First-principles data

Calculations on ZnCdS2 (P-4m2, no. 115) with DFT (r2SCAN) yield a powder d of 10.7 pm/V, a largest d with pump and harmonic polarised alike of 14.7 pm/V and a Miller ratio of 0.118 pm/V.